DFT results

CuO (P3121) / r2SCAN+U / calculated band gap 1.15 eV